Computed values

- Ca1 Cd1 Se2 [R-3m]: DFT (r2SCAN) cell volume V (hexagonal axes) 295.7 Å³, number of atoms in the cell 12
- Bi3 In1 S6 [R3m]: PET-OMat-S+D3(BJ) (machine-learned potential) cell volume V (hexagonal axes) 739.9 Å³, number of formula units Z 3
- gadolinium metaborate [R3c]: DFT (r2SCAN) cell volume V (hexagonal axes) 678.0 Å³, number of atoms in the cell 60, volume per atom 11.30 Å³
- CsGeO6Br [P312]: DFT (LDA) cell volume (Z = 1) 137.0 Å³